Within PBEsol on HSE06 bands + spin-orbit coupling, GaBP2 (space group P3m1) (+1.6% biaxial strain in the (10-10) plane) is found to have an orientation-averaged electron mobility at room temperature of 719.1 cm²/(V s), an average in-plane electron mobility at room temperature (strain plane) of 899.5 cm²/(V s), a μp at room temperature (isotropic average) of 734.4 cm²/(V s), an average hole drift mobility in the plane of strain at room temperature of 413.0 cm²/(V s) and a component of the hole mobility tensor normal to the strained plane at room temperature of 1377 cm²/(V s).
Hf3Ru4Al (space group R-3m) was studied in PET-OMat-S (machine-learned potential), where its C44 equals 101.8 GPa, its ν_VRH equals 0.294, its speed of sound (longitudinal, polycrystalline) equals 5.083 km/s, its isotropic aggregate VS equals 2.745 km/s and its Debye temperature ΘD from the average sound velocity equals 360.6 K.
ordered Ba0.5Sr0.5SnN2 (space group I-4) (-0.5% uniaxial strain along [110]) was studied in DFT-PBEsol, where its strain energy Es equals 0.039 meV per atom and its uniaxial tensile stress (negative in compression) equals -0.143 GPa.
C8H7Cl4N2O2 (space group P2_1/m) was studied in r²SCAN+rVV10, where its L* equals 42, its CIELAB red-green coordinate a* equals -3, its b* coordinate in CIELAB colour space equals -7 and its C* equals 8.
Within DFT-r2SCAN, Mg2AgAu9 (space group P4/mmm) is found to have an Ag 4d PDOS per atom integrated over occupied states of 9.9, a normalized first moment of the occupied Ag 4d projected density of states about EF of -4.61 eV, an Au 5d PDOS per atom integrated over occupied states of 9.8 and a normalized first moment of the occupied Au 5d projected density of states about EF of -4.69 eV.
LiZnNbO4 (space group Imma) was studied in r²SCANh, where its E_f equals -2.4 eV/atom.
BaCu2O4 (space group I4_1/a) was studied in r²SCAN+U, where its volume per atom equals 13 A^3/atom.
GaB4As3PSb (space group P1) (+2% biaxial strain in the (100) plane) was studied in DFT-PBEsol, where its hole effective mass (harmonic mean over directions) equals 0.229 mₑ, its strain energy Es equals 10.26 meV per atom and its average of the two in-plane principal stresses (tension taken as positive) equals 5.189 GPa.
YCoGa (space group Pnma) was studied in DFT-r2SCAN, where its average net Bader charge per Y atom equals 1.56 e, its average net Bader charge per Co atom equals -0.78 e and its average net Bader charge per Ga atom equals -0.78 e.
FeRuRhSn (space group F-43m) was studied in DFT-r2SCAN, where its Fe 3d partial density of states at the Fermi level per eV per Fe atom equals 0.87, its Ru 4d partial density of states at the Fermi level per eV per Ru atom equals 0.30, its Rh 4d partial density of states at the Fermi level per eV per Rh atom equals 0.55, its Sn 5s partial density of states at the Fermi level per eV per Sn atom equals 0.013 and its Sn 5p partial density of states at the Fermi level per eV per Sn atom equals 0.18.
Ba3P2 (space group P-3m1) was studied in r²SCAN+rVV10, where its Ba 5p PDOS per atom integrated over occupied states equals 6.0, its barycentre of the filled part of the Ba 5p band referenced to the valence band edge Ev equals -13.34 eV, its P 3p PDOS per atom integrated over occupied states equals 5.0 and its barycentre of the filled part of the P 3p band referenced to the valence band edge Ev equals -1.07 eV.
Mg3Be3Se4Te2 (space group P3m1) was studied in PET-MAD-S 1.6 (machine-learned potential) (remark: without LO-TO splitting), where its ω_max(Γ) equals 535 cm^-1.